DFT results

We ran MACE-MPA-0 (machine-learned potential) on strontium orthosilicate (#11) and found that its unit cell volume is 217.0 Å³, its number of formula units Z is 2 and its volume per atom is 15.50 Å³. When defect chalcopyrite HgAl2S4 is calculated with r2SCAN meta-GGA, the unit cell volume (14 atoms) is 318.6 Å³. When HfInS2 (#166) is calculated with mBEEF, the unit cell volume (hexagonal axes, Z = 3) is 300.8 Å³ and the volume per atom is 25.07 Å³. We ran MACE-MPA-0 (machine-learned potential) on Ge2Sb2Se5 (#8) and found that its unit cell volume (Z = 2) is 498.1 Å³. When K2WCl6 (I4/mmm) is calculated with r2SCAN meta-GGA, the conventional cell volume (Z = 2) is 484.7 Å³ and the volume per atom is 26.93 Å³. When Cu2AlF6 (#58) is calculated with r2SCAN meta-GGA, the cell volume V (18 atoms) is 219.6 Å³. We ran r2SCAN meta-GGA on Sr3Al2P4 (#15) and found that its unit-cell volume (36 atoms) is 897.8 Å³ and its volume per atom is 24.94 Å³. We ran r2SCAN meta-GGA on RbDyO2 (R-3m) and found that its unit cell volume (hexagonal axes) is 204.7 Å³ and its number of formula units Z is 3. When PbHg4S5 (#44) is calculated with r2SCAN meta-GGA, the unit cell volume (Z = 2) is 553.4 Å³ and the volume per atom is 27.67 Å³. We ran rVV10 on C10H14O4Pt (#2) and found that its cell volume V is 265.6 Å³ and its number of formula units Z is 1. When Ca6RuBi2 (#14) is calculated with r2SCAN meta-GGA, the cell volume is 596.0 Å³, the number of atoms in the cell is 18 and the volume per atom is 33.11 Å³. We ran PET-OMat-S (machine-learned potential) on AgZnCdAlS4 (#82) and found that its unit-cell volume (16 atoms) is 356.6 Å³. When IrF6 (R-3) is calculated with r2SCAN meta-GGA, the cell volume (hexagonal axes) is 302.8 Å³ and the number of atoms in the cell is 21. We ran HSE06 hybrid DFT on Zn3Ga4P6 (C222) and found that its unit-cell volume (Z = 2) is 511.7 Å³. When Fe3Mo5O12 (#1) is calculated with r²SCAN+U, the cell volume (Z = 1) is 227.8 Å³. We ran r2SCAN meta-GGA on Ni6CuAgGa4 (I4/mmm) and found that its cell volume (24 atoms) is 289.6 Å³.